Calculated properties

TaOAt<sub>2</sub> (C2/m, #12) | r2SCAN+rVV10 | monolayer electron affinity 3.64 eV | single-layer thickness (outermost atoms, center to center) 4.84 Å | basal spacing of the crystal 7.70 Å | minimum interatomic separation between neighbouring layers 4.09 Å
Hf<sub>2</sub>TiS<sub>6</sub> (C2/m, #12), native Ti interstitial, Δμ at the growth limit of lowest defect ΔH<sub>f</sub> | r2SCAN+rVV10 with HSE06 band edges (remark: further charges may be stable) | energy of defect formation with the Fermi level at the gap centre -2.22 eV
Ba<sub>2</sub>La<sub>2</sub>Sb<sub>2</sub>O (I4/mmm, #139) | r2SCAN+rVV10 | ratio of absorption cross-section to particle volume for a small sphere suspended in water at wavelengths of 400 to 700 nm 12 μm²/μm³ | ratio of absorption cross-section to particle volume for a small sphere suspended in water at wavelengths of 700 to 1350 nm 9.1 μm²/μm³
Eu2P3N7 (P-421m) | r²SCAN | computed energy band gap 0.0 eV
ordered Hg<sub>0.5</sub>Zn<sub>0.5</sub>I (I-4m2, #119) | HSE06 | computed energy band gap 3.0 eV
Sc4Mo2Zn3C3 (C2/c) | r²SCAN | average atomic basin volume of scandium from Bader analysis 10.9 Å3 | average atomic basin volume of molybdenum from Bader analysis 15.7 Å3 | average atomic basin volume of zinc from Bader analysis 22.6 Å3 | average atomic basin volume of carbon from Bader analysis 13.6 Å3
luzonite-type InGa3P4 (P-43m), P on In's site | r2SCAN with HSE06 band edges | emission linewidth at room temperature for hole capture by the +1 charge state 0.29 eV
MgBePb2P4 (I-4) | PBEsol | minimum optical phonon frequency ω<sub>min</sub> at the Γ point (imaginary modes negative) 59.12 cm-1
C<sub>12</sub>H<sub>10</sub>Br<sub>2</sub>CdN<sub>4</sub>S<sub>4</sub> (P2<sub>1</sub>2<sub>1</sub>2, #18) | r2SCAN+rVV10 | convex hull distance ΔE<sub>hull</sub> 238 meV atom⁻¹ | E<sub>coh</sub> per atom 4.66 eV per atom | density 2.29 g cm⁻³
Ti5NiN (Cmcm) | r²SCAN | density 5.15 g cm⁻³ | energy above the convex hull of competing phases 63 meV atom⁻¹ | E<sub>coh</sub> per atom 5.39 eV per atom | DOS(E<sub>F</sub>) 0.93 per eV per atom
NiAg<sub>5</sub> (Cmmm, #65), ε<sub>biax</sub> = +1.5% in the (001) plane, all other strains zero | PBEsol | minimum optical phonon frequency ω<sub>min</sub> at the Γ point (imaginary modes negative) 90.18 cm-1
La2MgNi (P4/mmm) | r²SCAN | first-neighbor distance r(La–Ni) 3.04 Å | first-neighbor distance r(La–Mg) 3.55 Å
Ca<sub>2</sub>InAlSe<sub>5</sub> (Cmc2<sub>1</sub>, #36) | r2SCAN+rVV10 shifted to the HSE06 gap | computed absorption edge offset above E<sub>g</sub> 0.18 eV | lowest photon energy with direct absorption coefficient α<sub>dir</sub> ≥ 10 μm⁻¹ 2.77 eV | α<sub>direct</sub> at λ = 589 nm 0.00 per μm | ideal solar cell efficiency for a 0.5 μm thick absorber with direct absorption only 14.5 %
AgV<sub>2</sub>Te<sub>4</sub> (I4<sub>1</sub>/amd, #141) | r2SCAN+rVV10 | bulk modulus B<sub>0</sub> 58 GPa
ordered Sn<sub>0.5</sub>Ge<sub>0.5</sub>Se<sub>2</sub> (C2/m, #12), ε<sub>biax</sub> = -1.5% in the (100) plane | optB88-vdW (remark: without LO-TO splitting) | highest-frequency Γ mode without LO–TO splitting 247 cm-1
FeAsP (P21/c), electrons | r2SCAN+SOC (remark: The undoped crystal's own electrons and holes change the coefficient by 10 μV/K or more up to 10¹⁹ per cm³ at 600 K and up to 10²⁰ at 900 K, and the second set's often at heavier doping and lower temperature too. Those values hang on the gap, and on giving electrons and holes the same relaxation time. r2SCAN usually makes a gap too narrow) | Seebeck coefficient α for a doping density of 1e+18/cm³ at 600 K -277 μV K⁻¹ | Seebeck coefficient α for a doping density of 1e+19/cm³ at 600 K -464 μV K⁻¹ | Seebeck coefficient α for a doping density of 1e+20/cm³ at 600 K -309 μV K⁻¹ | Seebeck coefficient α for a doping density of 1e+21/cm³ at 600 K -134 μV K⁻¹